orthorhombic FeCoPtNi [Pmmm, No. 47] was studied in PET-OMat-S (machine-learned potential), where its unit-cell volume equals 49.56 Å³ and its number of atoms in the cell equals 4.